Simulation summary

[r2SCAN+rVV10] trigonal Y3P2Te (space group P-3m1): ρ = 5.12 g/cm³, energy above the lowest-energy combination of other phases = 11 meV atom⁻¹, E_coh = 5.63 eV atom⁻¹, DOS(E_F) = 0.22 per eV per atom
[r2SCAN+D3(BJ)] tetragonal Zr2GeSbTe2 (space group P-4m2): ρ = 7.593 g/cm³, avg. NN distance r_NN = 2.941 Å, lattice parameter a = 4.010 Å, unit cell dimension c = 8.597 Å, average Sb-site bond length (8 nearest neighbors) = 2.896 Å
[DFT-r2SCAN] monoclinic zinc diarsenide: ρ = 5.11 g/cm³, energy above the lowest-energy combination of other phases = 53 meV atom⁻¹, E_coh = 2.56 eV atom⁻¹ [experimental value: density = 4.94 g/cm³ (monoclinic)]
[r2SCAN+U] orthorhombic CoIrO3 (space group Pmn21): ρ = 8.99 g/cm³, energy above the lowest-energy combination of other phases = 35 meV atom⁻¹, DOS(E_F) = 0.33 per eV per atom
[DFT-r2SCAN] tetragonal Ta3W4C2 (space group I4/mmm): ρ = 16.96 g/cm³, energy above the lowest-energy combination of other phases = 105 meV atom⁻¹, E_coh = 8.18 eV atom⁻¹, DOS(E_F) = 0.54 per eV per atom
[r2SCAN+rVV10] orthorhombic InSbS (space group Pbam): ρ = 5.21 g/cm³, energy above the lowest-energy combination of other phases = 25 meV atom⁻¹, E_coh = 3.30 eV atom⁻¹
[DFT-r2SCAN] orthorhombic BaCaMgTe3 (space group Pnma): ρ = 4.61 g/cm³, energy above the lowest-energy combination of other phases = 57 meV atom⁻¹, E_coh = 3.75 eV atom⁻¹
[DFT-r2SCAN] orthorhombic ordered Sn0.5Si0.5C (space group Pmm2): ρ = 4.474 g/cm³, avg. NN distance r_NN = 1.837 Å, lattice parameter a = 2.619 Å, cell parameter along the b axis = 3.119 Å, unit cell dimension c = 7.763 Å, average Sn-site bond length (2 nearest neighbors) = 2.325 Å
[DFT-HSE06] tetragonal Cs2CdZnF6 (space group P4/mmm), P4/mmm site ordering, fraction of unlike pairs = 67%: ρ = 5.507 g/cm³, avg. NN distance r_NN = 2.313 Å
[DFT-r2SCAN] monoclinic PdBi (space group P21/c): ρ = 12.23 g/cm³, E_coh = 3.45 eV atom⁻¹, DOS(E_F) = 0.44 per eV per atom [experimental value: PdBi (sobolevskite, P63/mmc): density = 11.88 g/cm³ (X-ray density)]
[r2SCAN+rVV10] InS (space group Fm-3m): ρ = 5.53 g/cm³, energy above the lowest-energy combination of other phases = 146 meV atom⁻¹, E_coh = 3.42 eV atom⁻¹, DOS(E_F) = 0.50 per eV per atom [experimental value: InS (Pnnm): density = 5.18 g/cm³]
[DFT-r2SCAN] VPt2Al3 (space group P-3m1): ρ = 9.43 g/cm³, energy above the lowest-energy combination of other phases = 52 meV atom⁻¹, E_coh = 5.35 eV atom⁻¹, DOS(E_F) = 0.44 per eV per atom